r2SCAN predicts that Hf₂TiPd₄P₄ (space group Pm) has a unit cell volume (Z = 1) of 176.9 Å³.
r2SCAN predicts that TiCr₃B₈ (space group R3m) has a unit cell volume (hexagonal axes, 36 atoms) of 287.6 Å³.
MACE-MPA-0 (machine-learned potential) gives Lu₂NBi (space group P4/nmm) a unit cell volume (Z = 2) of 176.6 Å³.
PET-OMat-S (machine-learned potential) gives Na2AgAuTe2 (space group P-6m2) a unit cell volume of 165.6 Å³ and a number of atoms in the cell of 6.
r2SCAN+SOC predicts that Ta2V4C3 (space group P3m1) has a unit cell volume of 106.6 Å³ and a number of formula units Z of 1.
PET-OMat-S (machine-learned potential) gives LaCuNiGe₂ (space group I4̄m2) a unit cell volume of 178.9 Å³ and a number of formula units Z of 2.
MACE-MPA-0 (machine-learned potential) gives PdPt3S3Te (space group Pm) a unit cell volume (Z = 1) of 165.9 Å³.
MACE-MPA-0+D3(BJ) (machine-learned potential) predicts that K₄SnPb₃Br₁₂ (space group I4/m) has a unit cell volume (40 atoms) of 1502 Å³ and a volume per atom of 37.54 Å³.
PET-OMAD-S+D3(BJ) (machine-learned potential) gives Zn2Al2Se3Te2 (space group P-3m1) a unit cell volume of 210.3 Å³, a number of formula units Z of 1 and a volume per atom of 23.37 Å³.
PBEsol predicts that Co₂O (space group P3̄1m) has a unit cell volume (Z = 3) of 89.15 Å³ and a volume per atom of 9.905 Å³.
optB88-vdW predicts that TaNbMoP3 (space group Amm2) has a unit cell volume (12 atoms) of 188.5 Å³.
r2SCAN predicts that AgPd₂Bi (space group P4/mmm) has a unit cell volume of 73.70 Å³ and a number of formula units Z of 1.
r2SCAN gives La₆Ce₃N₁₀ (space group R3m) a unit cell volume (hexagonal axes, Z = 3) of 998.1 Å³.
PBE gives Na₂SrSnO₄ (space group P6̄m2) a unit cell volume of 132.4 Å³, a number of atoms in the cell of 8 and a volume per atom of 16.55 Å³.
PBE gives Ta₂O₅ (space group Cmmm) a unit cell volume (14 atoms) of 198.3 Å³.
r2SCAN gives CoNiSb₂ (space group P3̄m1) a unit cell volume of 67.24 Å³ and a number of formula units Z of 1.
PBEsol predicts that Au₂CoSn (space group F4̄3m) has a unit cell volume of 264.0 Å³ and a number of formula units Z of 4.
r2SCAN gives thortveitite-type Mn₂As₂O₇ (remark: not the ground state) a unit cell volume of 277.8 Å³ and a number of atoms in the cell of 22.
PBEsol predicts that B2 ScMg (space group Pm-3m) has a unit cell volume of 45.23 Å³ and a number of formula units Z of 1.
PET-OMat-S (machine-learned potential) predicts that cubic perovskite KCdF₃ has a unit cell volume (5 atoms) of 89.26 Å³ and a volume per atom of 17.85 Å³.
PET-MAD-S 1.6+D3(BJ) (machine-learned potential) gives SrPbF₄ (space group R3̄m) a unit cell volume (hexagonal axes) of 299.5 Å³, a number of formula units Z of 3 and a volume per atom of 16.64 Å³.
HSE06 gives ScNb₂Mn₃ (space group P4/mmm) a unit cell volume (Z = 1) of 110.6 Å³ and a volume per atom of 18.44 Å³.
PBE gives DyCrSe₃ (space group Pnma) a unit cell volume of 429.0 Å³, a number of formula units Z of 4 and a volume per atom of 21.45 Å³.
MACE-MPA-0 (machine-learned potential) gives PbSbAsO6 (space group P312) a unit cell volume of 128.4 Å³, a number of formula units Z of 1 and a volume per atom of 14.27 Å³.